Calculated properties

1. SrTa4O11 (P6322): r²SCAN hole polaron coupling constant (Froehlich alpha) 5.19, hole polaron binding energy 447 meV, mean LO phonon frequency ω_LO 79 meV
2. KNbS2 (P6_3/mmc): r²SCAN hole polaron coupling constant (Froehlich alpha) 0.258, hole polaron binding energy 5.9 meV, polaron-renormalized hole effective mass 0.54 m0, mean LO phonon frequency ω_LO 23 meV
3. Br6Na3Sm (R-3): r2SCAN+rVV10 and r2SCAN hole polaron coupling constant (Froehlich alpha) 9.24, mean LO phonon frequency ω_LO 23 meV
4. Ba2O21Se2Ta6 (C2/m): r²SCAN hole polaron coupling constant (Froehlich alpha) 5.41, mean LO phonon frequency ω_LO 73 meV
5. H-type La2Si2O7 (P-1): r²SCAN hole polaron coupling constant (Froehlich alpha) 10.6, mean LO phonon frequency ω_LO 56 meV
6. Ba4Hf3S10 (I4/mmm): r2SCAN+rVV10 and r2SCAN hole polaron coupling constant (Froehlich alpha) 2.43, hole polaron binding energy 85 meV, polaron-renormalized hole effective mass 1.6 m0
7. ZnTeF6 (R-3): r²SCAN hole polaron coupling constant (Froehlich alpha) 5.70, mean LO phonon frequency ω_LO 57 meV
8. As6Ba2O11 (P1): r²SCAN hole polaron coupling constant (Froehlich alpha) 8.27, mean LO phonon frequency ω_LO 38 meV
9. Zr2Ru3Sb2 (R3m): r²SCAN hole polaron coupling constant (Froehlich alpha) 0.258, hole polaron binding energy 8.3 meV, polaron-renormalized hole effective mass 0.50 m0, mean LO phonon frequency ω_LO 32 meV
10. B4C (Cm): r²SCAN hole polaron coupling constant (Froehlich alpha) 0.201, hole polaron binding energy 18 meV, polaron-renormalized hole effective mass 0.59 m0, mean LO phonon frequency ω_LO 88 meV